EAM (force field) run on cubic W₃Au (Pm-3n, cubic) finished: cell volume (8 atoms) = 136.5 Å³
HSE06 hybrid DFT run on tetragonal Pd₈AsS (P-4, tetragonal) finished: cell volume (10 atoms) = 150.7 Å³
r2SCAN+rVV10 run on orthorhombic AlSiO₂(BO₃) (Pca2₁, orthorhombic) finished: cell volume (32 atoms) = 332.8 Å³, volume per atom = 10.40 Å³
GGA-PBEsol run on NbRh2Cu (P4/mmm) finished: cell volume = 55.25 Å³, number of atoms in the cell = 4
PET-MAD-S 1.6 (machine-learned potential) run on orthorhombic YInAlN₃ (Imm2, orthorhombic) finished: cell volume = 142.7 Å³, number of formula units Z = 2
r2SCAN meta-GGA run on monoclinic Sc₈RhZn₂ (C2/m, monoclinic) finished: cell volume = 461.1 Å³, number of atoms in the cell = 22
HSE06 hybrid DFT run on orthorhombic Ga₃NAs₂ (Imm2, orthorhombic) finished: cell volume = 220.4 Å³, number of formula units Z = 2
MS-PBEl run on tetragonal AuCuZnAl (P4mm, tetragonal) finished: cell volume = 56.94 Å³, number of atoms in the cell = 4
MACE-MPA-0 (a learned potential that was trained on PBE), at its own relaxed structure and not DFT's run on β-Na2S2 (P63/mmc) finished: cell volume = 182.4 Å³, number of atoms in the cell = 8
r2SCAN meta-GGA run on tetragonal Bi₄Co₃MnO₁₂ (P4mm, tetragonal) finished: cell volume (20 atoms) = 257.2 Å³, volume per atom = 12.86 Å³
GGA-PBEsol run on monoclinic GaAl₅As₆ (Pm, monoclinic) finished: cell volume = 274.8 Å³, number of formula units Z = 1
HSE06 hybrid DFT run on tetragonal Y₃PdCd₂ (P4/mmm, tetragonal) finished: cell volume = 148.2 Å³, number of formula units Z = 1
GGA-PBEsol run on tetragonal Hf₂Pd (I4/mmm, tetragonal) finished: cell volume (Z = 2) = 112.3 Å³
r2SCAN+rVV10 run on Rb2LiCoCl6 (P-3m1) finished: cell volume (Z = 1) = 235.9 Å³
SevenNet-l3i5 (machine-learned potential) run on monoclinic InGaAl₄N₄P₂ (Cm, monoclinic) finished: cell volume = 346.4 Å³, number of atoms in the cell = 24
r2SCAN meta-GGA run on Ge3Si (P3m1) finished: cell volume = 88.06 Å³, number of formula units Z = 1